hexagonal CsVCl3 (P63/mmc), (11-20) surface, 7.2 Å film | PBEsol+DMFT (remark: not the ground state) | largest lasting moment of a d shell in the paramagnet: 2.950 μB | largest instantaneous moment of a d shell: 3.026 μB
TaWMn4AlSn (R3m) | DFT-r2SCAN | largest atomic moment: 3.37 μB | magnetisation: 1.01 T | size of the spin polarisation at Fermi level: 7 % | lead of parallel spins over the best other order: 139 meV per magnetic atom